Simulation summary

crystal  space group  theory  incompressibility [GPa]
Al6P5Sb  C2  PBEsol  80
CrTa2Te2Se4  Pc  r2SCAN+rVV10  41
BaYSi4N7  P6_3mc  r²SCAN  182
Zr3W2GaC4  P63/mmc  r²SCAN  234
KAlSbH  R3m  PBEsol  28
Ba2Sr5Ca5  C2/m  r²SCAN  13
LiIn5O8  F-43m  r2SCAN+rVV10  135
NbVW2  Cmmm  MACE-MPA-0 (machine-learned potential)  280